DFT results

Crystal, Functional, Remark, Result
AlP/In₀.₁₂₅Al₀.₅₆₂₅Ga₀.₃₁₂₅As₀.₅P₀.₅ heterostructure on GaAs(001), HSE06 with spin–orbit coupling, -, CBO (second layer relative to the first layer) 0.467 eV; VBO (first layer relative to the second layer) -0.392 eV; calculated bandgap of the first layer 1.886 eV; calculated bandgap of the second layer 1.961 eV
GaAs₀.₆₈₇₅Sb₀.₃₁₂₅/In₀.₇₅Al₀.₂₅As heterostructure on InP(110), HSE06 with spin–orbit coupling, -, CBO (second layer relative to the first layer) -0.0115 eV; VBO (first layer relative to the second layer) 0.363 eV; calculated bandgap of the first layer 0.549 eV; calculated bandgap of the second layer 0.900 eV
CdSe/Al0.6875Ga0.3125P0.125Sb0.875 on GaSb(110), HSE06 with spin–orbit coupling, this method failed a lab check: barrier for electrons, CBO (second layer relative to the first layer) 1.157 eV
Al₀.₄₃₇₅Ga₀.₅₆₂₅As/Al₀.₃₁₂₅Ga₀.₆₈₇₅As heterostructure on GaAs(001), HSE06 with spin–orbit coupling, -, CBO (second layer relative to the first layer) -0.124 eV; VBO (first layer relative to the second layer) -0.073 eV; calculated bandgap of the first layer 1.916 eV; calculated bandgap of the second layer 1.718 eV
CdS/Zn₀.₄₃₇₅Cd₀.₅₆₂₅Se heterostructure on InP(001), HSE06 with spin–orbit coupling, -, CBO (second layer relative to the first layer) 0.146 eV; VBO (first layer relative to the second layer) -0.554 eV; calculated bandgap of the first layer 2.092 eV; calculated bandgap of the second layer 1.684 eV
InP/In₀.₈₁₂₅Al₀.₁₈₇₅As₀.₉₃₇₅P₀.₀₆₂₅ heterostructure on InP(001), HSE06 with spin–orbit coupling, -, CBO (second layer relative to the first layer) -0.182 eV; VBO (first layer relative to the second layer) -0.401 eV; calculated bandgap of the first layer 1.384 eV; calculated bandgap of the second layer 0.801 eV
In₀.₃₁₂₅Al₀.₆₈₇₅As₀.₅₆₂₅P₀.₄₃₇₅/In₀.₅Al₀.₅As₀.₁₈₇₅P₀.₈₁₂₅ heterostructure on GaAs(001), HSE06 with spin–orbit coupling, -, CBO (second layer relative to the first layer) 0.034 eV; VBO (first layer relative to the second layer) 0.142 eV; calculated bandgap of the first layer 1.949 eV; calculated bandgap of the second layer 2.126 eV
In0.625Al0.375As/GaAs0.6875Sb0.3125 on In0.375Ga0.625As(001), HSE06 with spin–orbit coupling, -, CBO (second layer relative to the first layer) 0.022 eV; VBO (first layer relative to the second layer) -0.415 eV; calculated bandgap of the first layer 1.170 eV; calculated bandgap of the second layer 0.778 eV
GaN/In0.125Al0.75Ga0.125N on GaN(10−10), HSE06 with spin–orbit coupling, -, CBO (second layer relative to the first layer) 0.390 eV; calculated bandgap of the first layer 3.22 eV; calculated bandgap of the second layer 3.97 eV
Zn0.3125Cd0.6875Se/Zn0.25Cd0.4375Mg0.3125S0.375Se0.625 on CdS(001), HSE06 with spin–orbit coupling, -, CBO (second layer relative to the first layer) 0.360 eV; VBO (first layer relative to the second layer) 0.462 eV; calculated bandgap of the first layer 1.55 eV; calculated bandgap of the second layer 2.37 eV
PbZr₀.₅Sn₀.₅O₃/PbSnO₃ heterostructure on KTaO₃(001), a dielectric-dependent hybrid with spin–orbit coupling, this method failed a lab check: barrier for electrons, CBO (second layer relative to the first layer) -0.0961 eV
InP/In0.8125Al0.1875As0.6875P0.3125 on InP(001), HSE06 with spin–orbit coupling, -, CBO (second layer relative to the first layer) -0.068 eV; VBO (first layer relative to the second layer) -0.275 eV; calculated bandgap of the first layer 1.384 eV; calculated bandgap of the second layer 1.041 eV
Ge/Si₀.₀₃₁₂₅Ge₀.₉₆₈₇₅ heterostructure on Si₀.₅Ge₀.₅(001), HSE06 with spin–orbit coupling, -, CBO (second layer relative to the first layer) 0.00703 eV; VBO (first layer relative to the second layer) 0.0307 eV; calculated bandgap of the first layer 0.681 eV; calculated bandgap of the second layer 0.719 eV
In₀.₂₅Al₀.₁₈₇₅Ga₀.₅₆₂₅As/In₀.₁₈₇₅Al₀.₈₁₂₅As₀.₇₅P₀.₂₅ heterostructure on GaAs(001), HSE06 with spin–orbit coupling, -, CBO (second layer relative to the first layer) 0.172 eV; VBO (first layer relative to the second layer) 0.515 eV; calculated bandgap of the first layer 1.26 eV; calculated bandgap of the second layer 1.95 eV
GaSb/In₀.₀₆₂₅Ga₀.₉₃₇₅Sb heterostructure on In₀.₀₆₂₅Ga₀.₉₃₇₅Sb(001), HSE06 with spin–orbit coupling, -, CBO (second layer relative to the first layer) -0.0712 eV; VBO (first layer relative to the second layer) 0.0113 eV; calculated bandgap of the first layer 0.538 eV; calculated bandgap of the second layer 0.478 eV
CaHfO₃/K₀.₅Ag₀.₅TaO₃ heterostructure on KTaO₃(001), a dielectric-dependent hybrid with spin–orbit coupling, this method failed a lab check: barrier for electrons, CBO (second layer relative to the first layer) -2.55 eV
GaAs0.125Sb0.875/In0.1875Al0.25Ga0.5625As0.25Sb0.75 on AlAs0.25Sb0.75(001), HSE06 with spin–orbit coupling, -, CBO (second layer relative to the first layer) 0.0577 eV; VBO (first layer relative to the second layer) 0.134 eV; calculated bandgap of the first layer 0.581 eV; calculated bandgap of the second layer 0.772 eV
GaAs/Al₀.₅₆₂₅Ga₀.₄₃₇₅P₀.₆₈₇₅Sb₀.₃₁₂₅ heterostructure on GaAs(001), HSE06 with spin–orbit coupling, -, CBO (second layer relative to the first layer) 0.161 eV; VBO (first layer relative to the second layer) 0.035 eV; calculated bandgap of the first layer 1.304 eV; calculated bandgap of the second layer 1.501 eV
Hg₀.₁₈₇₅Mg₀.₈₁₂₅Se/GaAs₀.₇₅Sb₀.₂₅ heterostructure on InP(110), HSE06 with spin–orbit coupling, this method failed a lab check: barrier for electrons, CBO (second layer relative to the first layer) -0.364 eV
In₀.₁₂₅Ga₀.₈₇₅P/Al₀.₉₃₇₅Ga₀.₀₆₂₅P heterostructure on GaP(110), HSE06 with spin–orbit coupling, -, CBO (second layer relative to the first layer) -0.470 eV; VBO (first layer relative to the second layer) 0.633 eV; calculated bandgap of the first layer 2.03 eV; calculated bandgap of the second layer 2.19 eV
Al0.1875Ga0.8125As0.375P0.625/In0.3125Al0.0625Ga0.625P on GaAs(110), HSE06 with spin–orbit coupling, -, CBO (second layer relative to the first layer) 0.001 eV; VBO (first layer relative to the second layer) 0.159 eV; calculated bandgap of the first layer 1.853 eV; calculated bandgap of the second layer 2.012 eV
InP/Hg₀.₂₅Mg₀.₇₅S₀.₆₂₅Se₀.₃₇₅ heterostructure on InP(110), HSE06 with spin–orbit coupling, this method failed a lab check: barrier for electrons, CBO (second layer relative to the first layer) -0.00395 eV
Al₀.₆₈₇₅Ga₀.₃₁₂₅As₀.₇₅P₀.₂₅/AlAs₀.₆₂₅P₀.₃₇₅ heterostructure on GaAs(110), HSE06 with spin–orbit coupling, -, CBO (second layer relative to the first layer) -0.207 eV; VBO (first layer relative to the second layer) 0.231 eV; calculated bandgap of the first layer 1.96 eV; calculated bandgap of the second layer 1.99 eV
Hg₀.₃₁₂₅Cd₀.₆₈₇₅S₀.₆₂₅Te₀.₃₇₅/ZnTe heterostructure on GaSb(001), HSE06 with spin–orbit coupling, -, CBO (second layer relative to the first layer) 1.466 eV; VBO (first layer relative to the second layer) -0.326 eV; calculated bandgap of the first layer 0.818 eV; calculated bandgap of the second layer 1.959 eV
InAs0.8125P0.1875/InAs0.4375P0.5625 on GaSb(001), HSE06 with spin–orbit coupling, -, CBO (second layer relative to the first layer) 0.161 eV; VBO (first layer relative to the second layer) 0.091 eV; calculated bandgap of the first layer 0.393 eV; calculated bandgap of the second layer 0.645 eV
BiScO3/KNbO3 on BiScO3(001), a dielectric-dependent hybrid with spin–orbit coupling, this method failed a lab check: barrier for electrons, CBO (second layer relative to the first layer) -1.128 eV
AlAs₀.₈₇₅P₀.₁₂₅/In₀.₁₂₅Al₀.₃₁₂₅Ga₀.₅₆₂₅As₀.₆₈₇₅P₀.₃₁₂₅ heterostructure on GaAs(001), HSE06 with spin–orbit coupling, -, CBO (second layer relative to the first layer) 0.262 eV; VBO (first layer relative to the second layer) -0.323 eV; calculated bandgap of the first layer 1.974 eV; calculated bandgap of the second layer 1.912 eV
In₀.₇₅Al₀.₀₆₂₅Ga₀.₁₈₇₅As/In₀.₃₁₂₅Al₀.₆₈₇₅As₀.₁₂₅Sb₀.₈₇₅ heterostructure on In₀.₈₇₅Ga₀.₁₂₅As(001), HSE06 with spin–orbit coupling, -, CBO (second layer relative to the first layer) 1.19 eV; VBO (first layer relative to the second layer) -0.429 eV; calculated bandgap of the first layer 0.442 eV; calculated bandgap of the second layer 1.21 eV
LaAlO₃/AgTa₀.₅Sb₀.₅O₃ heterostructure on LSAT(001), a dielectric-dependent hybrid with spin–orbit coupling, this method failed a lab check: barrier for electrons, CBO (second layer relative to the first layer) -1.291 eV
SrSn₀.₂₅Ti₀.₇₅O₃/NaTa₀.₇₅Sb₀.₂₅O₃ heterostructure on SrSn₀.₂₅Ti₀.₇₅O₃(001), a dielectric-dependent hybrid with spin–orbit coupling, this method failed a lab check: barrier for electrons, CBO (second layer relative to the first layer) 0.227 eV
Ca₀.₅Pb₀.₅Zr₀.₅Hf₀.₅O₃/SrHfO₃ heterostructure on Ca₀.₅Pb₀.₅Zr₀.₅Hf₀.₅O₃(001), a dielectric-dependent hybrid with spin–orbit coupling, this method failed a lab check: barrier for electrons, CBO (second layer relative to the first layer) 0.462 eV
Hg0.125Cd0.875Te/CdTe on CdTe(001), HSE06 with spin–orbit coupling, -, CBO (second layer relative to the first layer) 0.185 eV; VBO (first layer relative to the second layer) 0.069 eV; calculated bandgap of the first layer 1.013 eV; calculated bandgap of the second layer 1.266 eV